Calculations on Cs3NiO2(O2)2 [P-1] with r2SCAN yield a cell volume V (20 atoms) of 451.0 Å³. With PBEsol, we obtain for orthorhombic Ca-Pd-Au-Zn compound Ca8PdAu5Zn2 [Fmm2] a volume of the unit cell (64 atoms) of 1567 Å³.